Simulation summary

Calculations on zinc-blende beryllium selenide with r2SCAN yield a mean LO phonon frequency ω_LO of 71 meV.

Calculations on orthorhombic Ca₂Cu₃Ge₅ (space group Ibam, no. 72) with r2SCAN yield a mean Bader atomic volume of calcium of 13.8 Å^3, a mean Bader atomic volume of copper of 15.7 Å^3 and a mean Bader atomic volume of germanium of 20.9 Å^3.

With r2SCAN, we obtain for orthorhombic CaSnZn (space group Pnma, no. 62) an abs(C_Q) for Zn of 8.69 MHz, a frequency of the uppermost Zn NQR line of 2.59 MHz, a Sn-site V_zz of -4.80 ×10²¹ V/m² and an asymmetry parameter η of the Sn EFG tensor of 0.82.

With r2SCAN, we obtain for the (0001) surface of rhombohedral In₈LiPd₆ (space group R3̄, no. 148) a workfunction of 4.2 eV.

With r2SCAN, we obtain for NiRhAuSn (space group F-43m) an unscreened Drude plasma frequency ħω_p of 5.77 eV, a first (lowest) plasmon energy of 12.85 eV, a percentage of solar radiation absorbed by an opaque slab of 41 %, a light transmittance τ_v of a 10 nm layer of 32 % and an average interband ε₂ between 800 and 2500 nm of 21.

With r2SCAN, we obtain for trigonal actinium(III) oxide (space group P3̄m1, no. 164) (at a pressure of 12 GPa) a min. optical phonon freq. at Γ (imag. as negative) of 92.30 cm^-1.

With r2SCAN+rVV10 with HSE06 band edges, we obtain for Se on Al's site in Ag2Al2TeSe3 (space group C2) (remark: further charges may be stable) a (+/0) level relative to the valence band maximum of 0.60 eV, a (+/0) level's depth below the conduction band minimum of 1.59 eV, a (0/-) level relative to the valence band maximum of 0.95 eV, a (0/-) level's depth below the conduction band minimum of 1.25 eV, a (-/3-) level relative to the valence band maximum of 2.00 eV and a (-/3-) level's depth below the conduction band minimum of 0.19 eV.

With MACE-MPA-0 (machine-learned potential), we obtain for rhombohedral CoNb₄PtW₂ (space group R3̄m, no. 166) (remark: without LO-TO splitting) a top zone-centre optical mode of 210 cm^-1.

Calculations on tetragonal CaCsF₂H (space group P4/mmm, no. 123) with r2SCAN yield an electron DOS effective mass of 1.4 m_e, an effective conduction band density of states (300 K) of 4.2e+19 per cm³, an energy separation to the next conduction band of 0.12 eV, an effective mass of holes of 0.97 m_e, a valence-band density-of-states effective mass of 1.6 m_e and a valence band effective density of states N_v at 300 K of 4.9e+19 per cm³.

Calculations on cubic EuMgO₆SrW (space group F4̄3m, no. 216) with r2SCAN yield an abs(C_Q) for O of 0.280 MHz and a frequency of the uppermost O NQR line of 0.077 MHz.

With r2SCAN+rVV10, we obtain for orthorhombic Ca₂Sb₂Zn (space group Ibam, no. 72) (for T = 600 K) a Λ_median of heat-carrying phonons of 19 nm, a median group velocity of heat-carrying phonons of 2.1 km/s and a κ-weighted median phonon relaxation time of 9.3 ps.

With r2SCAN, we obtain for tetragonal Au₄MgTi (space group P4/mmm, no. 123) an absolute local spin moment on Ti including SOC of 0.60 μ_B.